compound	symmetry	method	remark	result
RhTaO4	P2/c	r²SCAN	-	E_hull 35 meV per atom; cohesive energy per atom 6.29 eV atom⁻¹; mass per unit volume 8.73 g/cm^3; SOC-corrected formation energy -2.162 eV atom⁻¹
Cs2RhBr5	I4mm	r2SCAN+rVV10	-	E_hull 105 meV per atom; cohesive energy per atom 3.10 eV atom⁻¹; mass per unit volume 4.36 g/cm^3
Na2CaMnF6	R3	r2SCAN+U	-	E_hull 34 meV per atom; mass per unit volume 3.07 g/cm^3
Br8In2PbU	P-1, triclinic	r2SCAN+U	-	E_hull 61 meV per atom; mass per unit volume 4.67 g/cm^3
KMoRbS4	P21/m, monoclinic	r2SCAN+rVV10	-	E_hull 1 meV per atom; cohesive energy per atom 3.99 eV atom⁻¹; mass per unit volume 2.91 g/cm^3
BaCu2HfSe4	I222, orthorhombic	r2SCAN+rVV10	-	E_hull 127 meV per atom; cohesive energy per atom 4.64 eV atom⁻¹; mass per unit volume 5.97 g/cm^3; SOC-corrected formation energy -1.143 eV atom⁻¹
CsLu5Se8	C2/m, monoclinic	r2SCAN+rVV10	-	E_hull 4 meV per atom; cohesive energy per atom 5.31 eV atom⁻¹; mass per unit volume 6.89 g/cm^3
K2PmTbO4	P2/m	r²SCAN	4f levels left out	E_hull 5 meV per atom; mass per unit volume 5.51 g/cm^3